DFT results

According to PBE, Zn2SeTe (R3m) has a conventional cell volume (hexagonal axes) of 316.8 Å³, a number of formula units Z of 3 and a volume per atom of 26.40 Å³.
According to PET-OMat-S (machine-learned potential), lanthanum platinum borocarbide (I4/mmm) has a volume of the unit cell of 163.1 Å³, a number of formula units Z of 2 and a volume per atom of 13.59 Å³.
According to r2SCAN+D4, DyFeO₃ orthoferrite has a unit-cell volume of 221.8 Å³ and a number of atoms in the cell of 20.
According to PET-OMAD-S (machine-learned potential), InGaAlAs₃ (Fdd2) has a cell volume V (96 atoms) of 2351 Å³ and a volume per atom of 24.49 Å³.